Calculations on a two-dimensional (2D) nanosheet of InSbSeTe₂ (R3̄m) (2 layers thick) with r2SCAN+D3(BJ) yield a computed E_gap of 0.65 eV.

Calculations on Tl₃YNp₂Se₆ (C2/m) with r2SCAN+rVV10 yield an effective density of states in the valence band at room temperature of 3.9e+19 per cm³, a VB1–VB2 splitting in the spin channel of the VBM of 0.00 eV and a magnitude of the VBM offset between spin channels of 0.68 eV.

Calculations on MgP₂O₆ (C2/m) with DFT (PBEsol) yield an electron band mass of 0.47 m0.

With optPBE-vdW, we obtain for NaCa2InBr6 (R3) an E_form of -1.97 eV per atom.

With r2SCAN shifted to the HSE06 gap, we obtain for RaAm(CO₃)₂F (R3̄m) an E_onset (direct absorption, α = 1/μm) of 3.39 eV, a computed energy difference ΔE (absorption onset minus band gap) of 0.17 eV, an E_onset (direct absorption, α = 10/μm) of 3.39 eV, a linear absorption coefficient (direct transitions, 589 nm) of 0.00 per μm and an ideal solar cell efficiency η (thickness L = 0.5 μm, direct absorption) of 1.5 %.

Calculations on AgHg₂BSe₄ (I4̄) (biaxially strained by -1.6% in the (001) plane) with HSE06 hybrid DFT yield a computed E_gap of 0.71 eV.

With DFT (PBEsol), we obtain for Hf₄AgIn₃ (I4/mmm) (biaxially strained by +1% in the (100) plane) an average DOS within approximately ±0.2 eV of the Fermi level of 0.760 states/eV per atom, a strain-induced change in total energy of 1.774 meV/atom and an average in-plane stress (tensile positive) of 1.488 GPa.

Calculations on holes in Hf3TiO8 (I-42m) with r2SCAN + spin-orbit coupling yield a 300 K Seebeck coefficient when doped to 1e+18 carriers per cubic centimeter of 661 uV/K, a 300 K Seebeck coefficient when doped to 1e+19 carriers per cubic centimeter of 464 uV/K, a 300 K Seebeck coefficient when doped to 1e+20 carriers per cubic centimeter of 276 uV/K and a 300 K Seebeck coefficient when doped to 1e+21 carriers per cubic centimeter of 142 uV/K.

Calculations on C₁₄H₁₄Cl₂N₂OZn (P1̄) with HSE06 hybrid DFT yield a computed E_gap of 2.65 eV.

Calculations on the (001) surface of ZrCu (P21/m) (ending in Zr over Cu) with r2SCAN meta-GGA yield a work function φ of 3.49 eV.

Calculations on TmCoC2 (Amm2) with r2SCAN meta-GGA yield an E_form of -0.43 eV per atom.

Calculations on HoCuGe (P6₃mc) with r2SCAN meta-GGA yield an intraband plasma frequency Ω_p of 2.1 eV, an rms Fermi velocity √⟨v_F²⟩ of 0.48 ×10⁶ m/s, an ω_log of 13 meV, a ħω̄_2 of 16 meV, a product λ⟨ω²⟩ of electron-phonon coupling strength and mean-square phonon energy of 31 meV² and a phonon energy ħω where cumulative λ(ω) reaches λ/2 of 15 meV.

With r2SCAN+rVV10 and r2SCAN, we obtain for BaGe₂As₂ (P4₂mc) (remark: signs depend on the cell's orientation) a piezoelectric matrix element e15 (stress-charge form) of -0.04 C/m², a piezoelectric matrix element e31 (stress-charge form) of 0.04 C/m² and a piezoelectric matrix element e33 (stress-charge form) of 0.03 C/m².

Calculations on Pt3In2As (Cmcm) with r2SCAN meta-GGA yield a worst-axis ρ_0λ of 17.5 ×10⁻¹⁶ Ω m².

With r2SCAN meta-GGA, we obtain for Nb₂PtAl (P4/mmm) a d_NN(Nb–Nb) of 2.72 Å and a shortest Pt–Al distance of 2.72 Å.

Calculations on MgLaPd2Ge2 (P-3m1) with HSE06 hybrid DFT yield an average DOS within approximately ±0.2 eV of the Fermi level of 0.421 states/eV per atom.

With r2SCAN+rVV10, we obtain for C12H8AgN2O4 (P21/c) an energy above the hull (EAH) of 279 meV/atom, a cohesive energy of the solid of 5.24 eV per atom and a calculated density of 2.19 g/cm³.

With r2SCAN meta-GGA, we obtain for Ti₃PS₃ (I4₁32) an elastic constant C11 of 208 GPa, an elastic constant C12 of 28.8 GPa and an elastic constant C44 of 50.3 GPa.

With r2SCAN meta-GGA, we obtain for Y₆MgCu₂ (Immm) a N(E_F) of 0.84 per eV per atom.

With HSE06 hybrid DFT, we obtain for the (110) surface of PtAg (P4/nmm) (5.9 Å film) a work function φ of 4.67 eV.

With HSE06 hybrid DFT, we obtain for Mg2CdHgSe4 (Pm) (on the lattice of Mg2CdHgTe4) a min. optical phonon freq. at Γ (imag. as negative) of 34.42 cm⁻¹.

With r2SCAN meta-GGA, we obtain for Mg₂NiZn₂ (Ibam) a ħω_p of 4.70 eV, a v_F,rms of 6.99 ×10⁵ m/s, a ρλ of 17.1 ×10⁻¹⁶ Ω m², a minimum plasma frequency of 3.88 eV, a ħω_p (max) of 5.87 eV and a resistivity × MFP along the best axis of 11.4 ×10⁻¹⁶ Ω m².

Calculations on a chemically disordered alloy of Zn₀.₇₅Mg₀.₂₅GeP₂ (I4̄2d) with r2SCAN meta-GGA yield an E_form of -0.31 eV per atom.

With r2SCAN+rVV10 shifted to the HSE06 gap, we obtain for C₂₀H₃₂Ag₂N₆O₆P₂ (P1̄) a n(589 nm) at 31° from c of 1.69, a n (λ = 589 nm, E at 38° to b) of 1.81 and a 589 nm refractive index along an indicatrix axis inclined at 24° to a of 1.89.

Calculations on Cu₃Cr₈SnS₁₆ (R3m) (temperature: 300 K) with r2SCAN meta-GGA yield an upper cut-off frequency enclosing 50% of the integrated spectral thermal conductivity κ(ω) of 53 cm⁻¹ and an upper cut-off frequency enclosing 90% of the integrated spectral thermal conductivity κ(ω) of 102 cm⁻¹.

Calculations on Ba₂Rh₃O₈ (C2/m) with r2SCAN meta-GGA yield a ⟨q_Bader⟩(Ba) of 1.63 e, a ⟨q_Bader⟩(Rh) of 1.58 e and a ⟨q_Bader⟩(O) of -1.00 e.

With r2SCAN+rVV10, we obtain for CaLaAgTe₃ (P2₁/m) an elastic constant C44 of 19.3 GPa, an elastic constant C55 of 18.6 GPa, an elastic constant C66 of 37.1 GPa, an elastic constant C15 of -6.1 GPa, an elastic constant C25 of -2.3 GPa and an elastic constant C35 of -8.5 GPa.

With DFT (PBEsol), we obtain for SrAg₂Zn₂ (I4/mmm) an average DOS within approximately ±0.2 eV of the Fermi level of 0.457 states/eV per atom, a ħω_p (directional average) of 5.907 eV, an intraband plasma frequency ω_p (E ∥ ab) of 5.958 eV, a c-axis Drude plasma frequency of 5.802 eV, a directionally averaged resistivity–mean free path product of 11.76 10⁻¹⁶ Ω m² and a bulk resistivity × MFP, basal plane of 11.41 10⁻¹⁶ Ω m².

Calculations on Zr₆CuGa₂ (P6̄2m) with r2SCAN meta-GGA yield a small-sphere absorption in water over the 400–700 nm range of 17 μm²/μm³ and a small-sphere absorption in water over the 700–1350 nm range of 5.3 μm²/μm³.

With r2SCAN+rVV10, we obtain for Ba2MgNpS5 (Cmc21) a density of states effective mass for electrons of 11 m0, an effective density of states for electrons at room temperature of 9.2e+20 per cm³, an energy separation to the next conduction band of the same spin of 0.00 eV, a hole effective mass of 6.6 m0, a DOS effective mass m*_DOS (holes) of 7.0 m0 and an effective density of states in the valence band at room temperature of 4.6e+20 per cm³.

Calculations on LaPtAg (Cmcm) with r2SCAN meta-GGA yield a reflectance (λ = 450 nm) of 42 %, a reflectance (λ = 550 nm) of 47 %, a reflectance (λ = 633 nm) of 46 % and a reflectance (λ = 650 nm) of 45 %.

With r2SCAN meta-GGA, we obtain for the GdB₆/4H-SiC(0001) metal-semiconductor junction an interfacial energy of 2.16 J m-2.